[HSE06] Sr4Ta2O9 (P6_3/m), F-for-O substitution (FO), site 12i at 0.08 0.35 0.6: (+/0) charge transition level above the VBM = 4.77 eV, (+/0) charge transition level below the CBM = 1.12 eV, (0/-) charge transition level above the VBM = 5.16 eV, (0/-) charge transition level below the CBM = 0.73 eV
[HSE06] zinc-blende AlAs (F-43m), vacancy on the As sublattice (VAs): (3+/+) charge transition level above the VBM = 0.33 eV, (3+/+) charge transition level below the CBM = 1.76 eV, (+/-) charge transition level above the VBM = 1.29 eV, (+/-) charge transition level below the CBM = 0.80 eV
[DD-RSH-CAM] wurtz-kesterite Li2ZnSnSe4, N-for-Se substitution (NSe), site 2a at 0.12 0.18 0.5 (remark: further charges may be stable): (0/-) charge transition level above the VBM = 1.33 eV, (0/-) charge transition level below the CBM = 1.92 eV
[HSE06] AgInSeS (Cc), N-for-Se substitution (NSe): (0/-) charge transition level above the VBM = 0.36 eV, (0/-) charge transition level below the CBM = 0.86 eV
[HSE06] Bi2GeO5 (Cmc2_1), Bi-on-Ge antisite defect (BiGe): (+/0) charge transition level above the VBM = 1.02 eV, (+/0) charge transition level below the CBM = 2.78 eV, (0/-) charge transition level above the VBM = 1.17 eV, (0/-) charge transition level below the CBM = 2.62 eV
[HSE06] MgSiO3 perovskite, Mg-on-Si antisite defect (MgSi) (remark: further charges may be stable): (-/2-) charge transition level above the VBM = 1.13 eV, (-/2-) charge transition level below the CBM = 6.80 eV
[r²SCAN with HSE06 band edges] TeO2 (Fdd2), S-for-O substitution (SO) (remark: further charges may be stable): (4+/0) charge transition level above the VBM = 1.52 eV, (4+/0) charge transition level below the CBM = 2.88 eV
[r²SCAN+rVV10 with HSE06 band edges] La4Bi2S9 (Pnma), Pb-for-Bi substitution (PbBi), site 4c at 0.43 0.25 0.44 (remark: further charges may be stable): (+/-) charge transition level above the VBM = 0.27 eV, (+/-) charge transition level below the CBM = 1.44 eV
[r²SCAN with HSE06 band edges] lithiowodginite (LiTa3O8), Mn-for-Li substitution (MnLi) (remark: further charges may be stable): (2+/+) charge transition level above the VBM = 2.38 eV, (2+/+) charge transition level below the CBM = 2.56 eV
[r²SCAN+rVV10 with HSE06 band edges] Na4HgP2 (R-3m), C-for-P substitution (CP): (0/-) charge transition level above the VBM = 1.14 eV, (0/-) charge transition level below the CBM = 0.44 eV
[r²SCAN with HSE06 band edges] LaY7O12 (C2/c), vacancy on the Y sublattice (VY), site 4e at 0 0.72 0.25 (remark: further charges may be stable): (3+/2+) charge transition level above the VBM = 0.54 eV, (3+/2+) charge transition level below the CBM = 5.03 eV, (2+/+) charge transition level above the VBM = 0.78 eV, (2+/+) charge transition level below the CBM = 4.79 eV, (+/0) charge transition level above the VBM = 1.16 eV, (+/0) charge transition level below the CBM = 4.41 eV
[HSE06] beta-Ga2O3, Si–Sn defect pair (SiGa–SnGa) (remark: at or just beyond a band edge in HSE06): (2+/0) charge transition level above the VBM = 4.54 eV, (2+/0) charge transition level below the CBM = -0.36 eV
[HSE06] ordered W0.5Mo0.5S2 (Cmm2), vacancy on the S sublattice (VS), site 4e at 0 0.12 0.33: (0/-) charge transition level above the VBM = 0.85 eV, (0/-) charge transition level below the CBM = 0.68 eV
[PBE0] quartz (SiO2) (P3_221), S–vacancy defect pair (SO–VO) (remark: S_O–v_O(+2) has rearranged away from the named sites; S_O–v_O(+2) may not be converged): (2+/0) charge transition level above the VBM = 3.07 eV
[HSE06] Zr3Sn2Se8 (C2/m), Pr-for-Sn substitution (PrSn) (remark: 4f levels left out): (+/0) charge transition level above the VBM = 0.90 eV, (+/0) charge transition level below the CBM = 0.00 eV
[r²SCAN with HSE06 band edges] fergusonite LuNbO4 (C2/c), Cl on O's site, site 8f at 0.17 0.29 0.66 (remark: further charges may be stable): (+/0) charge transition level above the VBM = 3.86 eV, (+/0) charge transition level below the CBM = 1.37 eV
[HSE06] CdZnGe2P4 (I-4), Ge vacancy, site 2d at 0 0.5 0.75 (remark: further charges may be stable): (2+/0) charge transition level above the VBM = 0.31 eV, (2+/0) charge transition level below the CBM = 1.53 eV, (0/2-) charge transition level above the VBM = 1.69 eV, (0/2-) charge transition level below the CBM = 0.15 eV
[r²SCAN with HSE06 band edges] MgSnN2 (I-42d), Al-for-Sn substitution (AlSn) (remark: further charges may be stable): (0/-) charge transition level above the VBM = 0.71 eV, (0/-) charge transition level below the CBM = 1.46 eV
[DD-RSH-CAM] bixbyite In2O3 (Ia-3), Ba-for-In substitution (BaIn), site 8a at 0 0 0 (remark: further charges may be stable): (2+/+) charge transition level above the VBM = 1.44 eV, (2+/+) charge transition level below the CBM = 2.26 eV, (+/0) charge transition level above the VBM = 1.67 eV, (+/0) charge transition level below the CBM = 2.03 eV, (0/-) charge transition level above the VBM = 1.81 eV, (0/-) charge transition level below the CBM = 1.88 eV
[HSE06] In2O(PO4) (P-1), H interstitial (H_i) (remark: further charges may be stable): (+/0) charge transition level above the VBM = 3.03 eV, (+/0) charge transition level below the CBM = 0.32 eV
[HSE06] Sr7Zr(BO3)6 (R-3), Dy on Sr's site, site 3a at 0 0 0 (remark: further charges may be stable; 4f levels left out): (+/0) charge transition level above the VBM = 5.16 eV, (+/0) charge transition level below the CBM = 0.70 eV
[HSE06] amorphous AlN, interstitial F, mean over sites (remark: this method failed its lab check in oxides; a learned potential made the glass; the carrier often lies away from the defect): (0/-) charge transition level above the VBM = 0.81 eV, (0/-) charge transition level below the CBM = 2.71 eV
[HSE06] Lu2WO6 (P212121), interstitial Lu (remark: further charges may be stable): (3+/2+) charge transition level above the VBM = 3.56 eV, (3+/2+) charge transition level below the CBM = 1.41 eV, (2+/+) charge transition level above the VBM = 3.92 eV, (2+/+) charge transition level below the CBM = 1.05 eV
[r²SCAN with HSE06 band edges] α-AlF3 (R-3c), Fe interstitial (Fe_i): (-/3-) charge transition level above the VBM = 10.40 eV, (-/3-) charge transition level below the CBM = 0.11 eV
[HSE06] beta-Si3N4 (P63/m), Si vacancy (remark: v_Si can rearrange into a lower defect): (0/-) charge transition level above the VBM = 1.21 eV, (0/-) charge transition level below the CBM = 4.56 eV, (-/2-) charge transition level above the VBM = 1.69 eV, (-/2-) charge transition level below the CBM = 4.08 eV, (2-/3-) charge transition level above the VBM = 3.06 eV, (2-/3-) charge transition level below the CBM = 2.72 eV
[HSE06] Cu2HgSiTe3Se (Cm), Al on Si's site: (0/-) charge transition level above the VBM = 0.02 eV, (0/-) charge transition level below the CBM = 0.68 eV
[HSE06] Y2Si2O7 (P2_1/m), P-for-Si substitution (PSi), site 2e at 0.71 0.25 0.13: (+/-) charge transition level above the VBM = 4.84 eV, (+/-) charge transition level below the CBM = 2.23 eV
[r²SCAN with HSE06 band edges] CaAgSb (Pnma), O-for-Sb substitution (OSb): (0/-) charge transition level above the VBM = 0.01 eV, (0/-) charge transition level below the CBM = 0.41 eV
[r2SCAN] ordered Hf0.5Zr0.5O2 (Pc), Al–Sr defect pair (AlZr–SrHf), an ordered alloy (remark: the host may rearrange around Al_Zr–Sr_Hf(-1)): (-/3-) charge transition level above the VBM = 0.97 eV
[HSE06] ordered Hf0.25Zr0.75O2 (P1), Hf interstitial (Hf_i) (remark: further charges may be stable): (+/0) charge transition level above the VBM = 4.26 eV, (+/0) charge transition level below the CBM = 1.30 eV
[DD-RSH-CAM] In8As7P (F-43m), As vacancy, site 4a at 0 0 0 (remark: further charges may be stable): (3+/+) charge transition level above the VBM = 0.06 eV, (3+/+) charge transition level below the CBM = 0.52 eV, (+/0) charge transition level above the VBM = 0.58 eV, (+/0) charge transition level below the CBM = 0.00 eV
[HSE06] Cu2In2TeS3 (C2), F on Te's site: (+/0) charge transition level above the VBM = 1.03 eV, (+/0) charge transition level below the CBM = 0.01 eV